Simulation summary

compound  space group  system  method  substitution energy [eV]
Ni9InSb2  P4/mmm, No. 123  gallium replacing indium, substituted fraction x = 1/4  PBEsol  -0.79